DFT results

Q: What does DFT (r2SCAN) give for triclinic BaSrLaBiO6 (space group P-1, no. 2)?
A: The elastic stiffness C44 is 49.5 GPa, the elastic stiffness C55 is 42.3 GPa, the elastic stiffness C66 is 64.1 GPa, the elastic stiffness C14 is 3.4 GPa, the elastic stiffness C15 is 0.7 GPa and the elastic stiffness C16 is 4.4 GPa.

Q: What does DFT (r2SCAN) give for rhombohedral CaLa3Ni8 (space group R3m, no. 160)?
A: The average volume of calcium atoms by Bader partitioning is 12.1 Å³, the average volume of lanthanum atoms by Bader partitioning is 19.6 Å³ and the average volume of nickel atoms by Bader partitioning is 15.0 Å³.

Task: estimate the M06-SX result for cubic La3AlS (space group Pm-3m, no. 221) (at the lattice parameters of La3ScS).
Answer: DOS within ~0.2 eV of EF 0.393 states/eV per atom

Task: estimate the DFT (r2SCAN) result for amorphous Si63Al37 oxynitride with 24% N (remark: a learned potential made the glass).
Answer: static dielectric constant 6.13

Q: What does rev-vdW-DF2 give for monoclinic WSn3Se8 (space group P2/m, no. 10)?
A: The DOS within ~0.4 eV of EF is 0.313 states/eV per atom.

Task: estimate the r2SCAN shifted to the HSE06 gap result for monoclinic Na2HoTmS4 (space group P2/m, no. 10).
Answer: refractive index n (λ → ∞) 2.21, electronic contribution to the dielectric constant 4.89, index of refraction n for 589 nm light 2.31, optical birefringence (λ → ∞) 0.112, optical anisotropy Δn (589 nm) 0.139 and νd 16

Q: What does r2SCAN+rVV10 give for monoclinic Ba2Ag(PO4)2 (space group C2/m, no. 12)?
A: The maximum local magnetic moment is 0.44 μ_B, the magnetisation μ0M is 0.00 T and the magnetic energy difference ΔE = E_other − EFM (lowest-energy other order) is -42 meV per magnetic atom.

Q: What does DFT (r2SCAN) give for Na2SrNp2O7 (space group I4/mmm)?
A: The magnetization M is 0.00 μ_B/atom.

Task: estimate the DFT (r2SCAN) result for tetragonal Mg5Ag4Ge (space group P4/mmm, no. 123) (remark: metallic, and in good metals electrons carry most of the heat).
Answer: ratio of bulk to shear moduli (K/G) 2.63, longitudinal sound velocity vL 4.24 km/s, transverse sound velocity 2.13 km/s, mean acoustic wave velocity 2.39 km/s, TD 271 K and minimal lattice thermal conductivity (k_min) 0.68 W m⁻¹ K⁻¹

Task: estimate the DFT (r2SCAN) result for full-Heusler Ba2AuSb ((001) plane strained biaxially by +3%).
Answer: total energy per atom referenced to zero strain 14.28 meV/atom and mean in-plane stress (negative in compression) 2.192 GPa

Q: What does DFT (r2SCAN) give for monoclinic Hf2Bi (space group C2/m, no. 12) (remark: metallic, and in good metals electrons carry most of the heat)?
A: The ratio of bulk to shear moduli (K/G) is 1.91, the longitudinal sound velocity vL is 3.62 km/s, the transverse sound velocity is 2.01 km/s, the mean acoustic wave velocity is 2.24 km/s, the TD is 232 K and the minimal lattice thermal conductivity (k_min) is 0.52 W m⁻¹ K⁻¹.

Task: estimate the DFT (r2SCAN) result for tetragonal CdBeO2 (space group I-42d, no. 122).
Answer: Kurtz–Perry effective second-harmonic generation coefficient dKP 3.42 pm/V, max. d_SHG (all polarizations parallel) 4.68 pm/V and nonlinear optical Miller delta δM 0.100 pm/V

Q: What does r2SCAN+rVV10 give for I4/mmm SnF4(001) on P63mc CdS(10-10)?
A: The separation work is 0.24 J m⁻², the shortest interatomic distance across the interface is 2.90 angstrom and the dipole-induced potential shift at the interface is 0.75 eV.

Task: estimate the r2SCAN + SOC result for monoclinic NaSr2AlAs3 (space group C2/m, no. 12).
Answer: spin-orbit-induced spin splitting in the valence band 0.00 meV, VB spin-splitting coefficient α 0.00 eV Å, energy separation of the spin-split conduction bands 0.00 meV and spin-splitting strength α in the conduction band 0.00 eV Å

Q: What does DFT (r2SCAN) give for tetragonal FeAu (space group P4/mmm, no. 123)?
A: The plasma frequency is 7.29 eV, the RMS Fermi velocity is 7.70 ×10⁵ m/s, the electrical resistivity times electron MFP is 8.81 ×10⁻¹⁶ Ω m², the minimum plasma frequency is 6.90 eV, the maximum plasma energy ħω_p is 7.47 eV and the figure of merit ρλ along the optimal transport axis is 8.20 ×10⁻¹⁶ Ω m².

Task: estimate the r2SCAN+U result for orthorhombic La3MnO6 (space group Cmc21, no. 36).
Answer: electron DOS mass mde 11 m₀, effective DOS Nc (T = 300 K) 8.9e+20 per cm³, energy offset of the next same-spin conduction band 0.04 eV, energy offset to the CBM of the other spin channel 2.03 eV, valence-band hole effective mass 23 m₀ and m*_DOS,h 9.9 m₀

Q: What does MACE-MPA-0 (machine-learned potential) give for tetragonal Mn5Ga2Al (space group I4/mmm, no. 139) (remark: not the ground state)?
A: The E_form is -0.14 eV/atom.

Task: estimate the r2SCAN+rVV10 with HSE06 band edges result for the tetragonal BaTiO3(110)/cubic antiperovskite Ca3PN(110) heterojunction.
Answer: VBM of BaTiO3 relative to Ca3PN -3.39 eV and CBM of BaTiO3 relative to Ca3PN -1.72 eV

Q: What does DFT (r2SCAN) give for monoclinic Na2TiOS2 (space group P21/c, no. 14)?
A: The energy above hull (E_hull) is 0.0 meV/atom, the atomisation energy per atom is 4.54 eV/atom and the ρ is 2.35 g/cm³.

Q: What does DFT (r2SCAN) give for orthorhombic CaNi3Zn2 (space group Cmmm, no. 65)?
A: The V/N is 14.5 Å³ per atom.

Task: estimate the DFT (r2SCAN) result for Heusler ScPd2In (space group Fm-3m, no. 225).
Answer: real part ε1 of the complex permittivity for 633 nm light -3.6 and absorptive part ε2 of the complex permittivity for 633 nm light 5.2

Q: What does DFT (r2SCAN) give for monoclinic Nb2Mn4Ga3C3 (space group C2/c, no. 15)?
A: The magnetisation μ0M is 0.86 T and the spin polarisation at the Fermi level is -13 %.

Task: estimate the r2SCAN+D3(BJ) result for a sheet of Hf3Te2 (space group I4/mmm) (1 layer).
Answer: energy of cleavage 0.55 J m⁻²

Q: What does hybrid DFT (HSE06) give for monoclinic Ag3As11 (space group Cm, no. 8)?
A: The lattice parameter a is 14.20 angstrom, the b lattice parameter is 8.165 angstrom, the c is 7.057 angstrom, the ρ is 5.391 g/cm³, the mean nearest-neighbor separation is 2.469 angstrom and the β (conventional cell) is 120.2 °.